First-principles data

According to r2SCAN+rVV10, Ba2Ag2Se3 (C2/m) has an elastic constant (C44) of 14.5 GPa, an elastic constant (C55) of 25.5 GPa, an elastic constant (C66) of 19.0 GPa, an elastic constant (C15) of -2.6 GPa, an elastic constant (C25) of 5.9 GPa and an elastic constant (C35) of -0.1 GPa.
According to HSE06 + SOC, ruarsite (RuAsS) has a undoped Seebeck coefficient (best conducting, 900 K) of -124 μV/K, a undoped Seebeck coefficient (second, 900 K) of 250 μV/K and a undoped Seebeck coefficient (third, 900 K) of 701 μV/K.
According to r²SCAN, MgCdVO4 (Cm) (remark: doubtful) has a mean electron mass of 1.58 electron masses.
At the r²SCAN level, Y6SbP2S3 (C2/m) shows a reflectance (450 nm) of 27 %, a reflectance (550 nm) of 19 %, a reflectance (633 nm) of 14 % and a reflectance (650 nm) of 13 %.